DFT results

Crystal; Space group; System; Theory; Remark; Result
Sr2ScGaS5; Cmc21; electrons; r2SCAN + SOC; -; "(S²σ/τ)_max at T = 300 K 5.3 ×10¹⁰ W/(m K² s); (S²σ/τ)_max at T = 600 K 15 ×10¹⁰ W/(m K² s); (S²σ/τ)_max at T = 900 K 24 ×10¹⁰ W/(m K² s)"
alpha-lithium orthoborate; -; holes; HSE06 + SOC; -; "(S²σ/τ)_max at T = 300 K 9.5 ×10¹⁰ W/(m K² s); (S²σ/τ)_max at T = 600 K 14 ×10¹⁰ W/(m K² s); (S²σ/τ)_max at T = 900 K 14 ×10¹⁰ W/(m K² s)"
orthorhombic Li2NiO2; -; conduction electrons; HSE06 + SOC; -; "(S²σ/τ)_max at T = 300 K 15 ×10¹⁰ W/(m K² s); (S²σ/τ)_max at T = 600 K 40 ×10¹⁰ W/(m K² s); (S²σ/τ)_max at T = 900 K 60 ×10¹⁰ W/(m K² s)"
zinc hexafluorostannate; #148; holes; r2SCAN + SOC; -; "(S²σ/τ)_max at T = 300 K 32 ×10¹⁰ W/(m K² s); (S²σ/τ)_max at T = 600 K 37 ×10¹⁰ W/(m K² s); (S²σ/τ)_max at T = 900 K 33 ×10¹⁰ W/(m K² s)"
Ba3Hf2O7; #139; conduction electrons; r2SCAN + SOC; -; "(S²σ/τ)_max at T = 300 K 12 ×10¹⁰ W/(m K² s); (S²σ/τ)_max at T = 600 K 31 ×10¹⁰ W/(m K² s); (S²σ/τ)_max at T = 900 K 49 ×10¹⁰ W/(m K² s)"
AuSbTe; #15; holes; HSE06 + SOC; -; "(S²σ/τ)_max at T = 300 K 32 ×10¹⁰ W/(m K² s); (S²σ/τ)_max at T = 600 K 55 ×10¹⁰ W/(m K² s); (S²σ/τ)_max at T = 900 K 74 ×10¹⁰ W/(m K² s)"
La2MgZnS5; Cmc21; holes; r2SCAN + SOC; -; "(S²σ/τ)_max at T = 300 K 7.1 ×10¹⁰ W/(m K² s); (S²σ/τ)_max at T = 600 K 17 ×10¹⁰ W/(m K² s)"
RuMo2Se4; #2; conduction electrons; r2SCAN + SOC; The undoped crystal's own electrons and holes change the coefficient by 10 μV/K or more up to 10¹⁸ per cm³ at 600 K and up to 10¹⁹ at 900 K, and the second set's often at heavier doping and lower temperature too. Those values hang on the gap, and on giving electrons and holes the same relaxation time. r2SCAN usually makes a gap too narrow. HSE06 gives these bands a gap of 0.85 eV; "(S²σ/τ)_max at T = 300 K 7.3 ×10¹⁰ W/(m K² s); (S²σ/τ)_max at T = 600 K 18 ×10¹⁰ W/(m K² s); (S²σ/τ)_max at T = 900 K 24 ×10¹⁰ W/(m K² s)"